Q: What does r2SCAN meta-GGA give for Y2InSn3 [Cmmm]?
A: The energy above hull is 19 meV/atom, the cohesive energy is 4.02 eV/atom, the states at Fermi level is 0.42 per eV per atom, the unenhanced Sommerfeld coefficient is 5.94 mJ/(mol K²), the density is 6.94 g/cm³ and the formation energy with spin-orbit coupling is -0.620 eV/atom.

Task: estimate the r2SCAN meta-GGA result for the Ni-Pt-Al compound Ni2PtAl [P4/mmm, #123].
Answer: energy above hull 0.0 meV/atom, cohesive energy 5.24 eV/atom, states at Fermi level 0.45 per eV per atom, unenhanced Sommerfeld coefficient 4.20 mJ/(mol K²), density 11.44 g/cm³ and formation energy with spin-orbit coupling -0.585 eV/atom

Q: What does r2SCAN meta-GGA give for the Sc-Pd-Sn compound ScPd5Sn [P4/mmm, #123]?
A: The energy above hull is 11 meV/atom, the cohesive energy is 4.68 eV/atom, the states at Fermi level is 0.21 per eV per atom, the unenhanced Sommerfeld coefficient is 3.57 mJ/(mol K²), the density is 9.65 g/cm³ and the formation energy with spin-orbit coupling is -0.705 eV/atom.

Task: estimate the r2SCAN meta-GGA result for PuReB4 [Pbam].
Answer: energy above hull 0.0 meV/atom, cohesive energy 6.49 eV/atom, states at Fermi level 0.26 per eV per atom, unenhanced Sommerfeld coefficient 3.66 mJ/(mol K²), density 12.57 g/cm³ and formation energy with spin-orbit coupling -0.576 eV/atom

Task: estimate the r2SCAN meta-GGA result for Sc6As2PS3 [C2/m, #12].
Answer: energy above hull 9 meV/atom, cohesive energy 5.42 eV/atom, states at Fermi level 0.37 per eV per atom, unenhanced Sommerfeld coefficient 10.3 mJ/(mol K²) and density 4.01 g/cm³

Q: What does r2SCAN meta-GGA give for Ti2Ta8Ir [C2/m]?
A: The energy above hull is 80 meV/atom, the cohesive energy is 7.43 eV/atom, the states at Fermi level is 1.10 per eV per atom, the unenhanced Sommerfeld coefficient is 28.5 mJ/(mol K²), the density is 15.12 g/cm³ and the formation energy with spin-orbit coupling is -0.154 eV/atom.

Task: estimate the r2SCAN meta-GGA result for the Y-Ag-Al compound Y2AgAl [Fm-3m, #225].
Answer: energy above hull 13 meV/atom, cohesive energy 4.06 eV/atom, states at Fermi level 0.58 per eV per atom, unenhanced Sommerfeld coefficient 5.48 mJ/(mol K²) and density 5.38 g/cm³

Task: estimate the r2SCAN meta-GGA result for the Ti-Nb-Zn compound Ti9NbZn2 [P4/mmm, #123].
Answer: energy above hull 54 meV/atom, cohesive energy 4.33 eV/atom, states at Fermi level 1.10 per eV per atom, unenhanced Sommerfeld coefficient 31.1 mJ/(mol K²) and density 5.43 g/cm³